{"compound": "WSi2O7", "space_group": "P4212", "method": "HSE06", "calculated bandgap [eV]": 4.8}